## rocksalt InN (Fm-3m)
optB88-vdW results
unit cell volume: 106.0 Å³
number of formula units Z: 4
volume per atom: 13.25 Å³

## ordered MgSe0.25Te0.75 (R3m)
DFT-LDA results
unit cell volume (hexagonal axes): 748.6 Å³
number of atoms in the cell: 24

## CaMnO2 (C2/m)
DFT (PBE) results
unit cell volume (Z = 2): 99.80 Å³

## NdScGe (I4/mmm)
r2SCAN+rVV10 results
unit cell volume (12 atoms): 294.7 Å³

## La8O4Se7S (P1)
MACE-MPA-0 (machine-learned potential) results
unit cell volume (Z = 1): 488.0 Å³

## Co2NiIn (P4/mmm)
HSE06 hybrid DFT results
unit cell volume (Z = 1): 55.18 Å³

## BaZnBi2 (I4/mmm)
r2SCAN meta-GGA results
unit cell volume (Z = 4): 518.4 Å³

## anti-B-sesquioxide-type Mg3N2
r2SCAN meta-GGA results
unit cell volume (30 atoms): 343.5 Å³

## Br3F (Cmc2_1)
PET-MAD-S 1.6+D3(BJ) (machine-learned potential) results
unit cell volume (16 atoms): 439.3 Å³

## CdNi (R-3m)
r2SCAN meta-GGA results
unit cell volume (hexagonal axes): 273.0 Å³
number of formula units Z: 9

## zinc-blende CdTe (F-43m)
DFT (PBEsol) results
unit cell volume (8 atoms): 274.7 Å³

## In2GeS (R-3m)
r2SCAN+SOC results
unit cell volume (hexagonal axes, Z = 3): 269.8 Å³

## TaPt2SeS4Te (Cm)
rVV10 results
unit cell volume: 393.7 Å³
number of formula units Z: 2
volume per atom: 21.87 Å³

## V2Rh2ZnIn (P4mm)
r2SCAN+D3(BJ)-ATM results
unit cell volume: 89.61 Å³
number of formula units Z: 1

## Tm2Fe12P7 (P-6)
DFT (PBE) results
unit cell volume: 250.1 Å³
number of atoms in the cell: 21

## GdRh2Si2 (I4/mmm)
r2SCAN meta-GGA results
unit cell volume: 164.3 Å³
number of formula units Z: 2
volume per atom: 16.43 Å³

## ScCoSn (Pnma)
DFT (PBE) results
unit cell volume: 219.8 Å³
number of formula units Z: 4
volume per atom: 18.32 Å³

## Ba2MnTe3 (Pnma)
r2SCAN meta-GGA results
unit cell volume (24 atoms): 892.1 Å³
volume per atom: 37.17 Å³

## pyrochlore Tl2Mn2O7
r2SCAN meta-GGA results
unit cell volume: 971.5 Å³
number of formula units Z: 8

## CaCo2Ge2 (I4/mmm)
DFT (PBEsol) results
unit cell volume: 156.4 Å³
number of formula units Z: 2

## Hf3N4 (R-3m)
r2SCAN meta-GGA results
unit cell volume (hexagonal axes, 21 atoms): 252.0 Å³

## YTaC2 (Pnma)
r2SCAN meta-GGA results
unit cell volume: 222.1 Å³
number of atoms in the cell: 16
volume per atom: 13.88 Å³

## AlB4As5 (R3m)
DFT (PBE) results
unit cell volume (hexagonal axes, 30 atoms): 470.3 Å³

## Sr2PaNpO8 (P2/m)
r2SCAN meta-GGA results
unit cell volume (12 atoms): 169.7 Å³

## CsLa3O4F2 (P-3m1)
r2SCAN+rVV10 results
unit cell volume (10 atoms): 182.5 Å³

## TiNb2Cd (P4_2/mmc)
HSE06 hybrid DFT results
unit cell volume (8 atoms): 144.3 Å³

## WPt (Pmma)
SevenNet-0 (machine-learned potential) results
unit cell volume (4 atoms): 62.50 Å³
volume per atom: 15.62 Å³

## Li2ZnGe2O6 (P2)
rigid-ion Morse (force field) results
unit cell volume: 160.2 Å³
number of formula units Z: 1

## Ni2CuSn4 (R-3m)
PET-OMAD-S (machine-learned potential) results
unit cell volume (hexagonal axes, 21 atoms): 385.4 Å³

## Ge6Si3C (R3m)
GFN1-xTB (tight binding) results
unit cell volume (hexagonal axes): 643.0 Å³
number of atoms in the cell: 30

## Li2V7Si4S16 (P1)
r2SCAN+rVV10 results
unit cell volume: 526.1 Å³
number of atoms in the cell: 29
volume per atom: 18.14 Å³

## TiCu3 (Fm-3m)
r2SCAN meta-GGA results
unit cell volume: 201.6 Å³
number of formula units Z: 4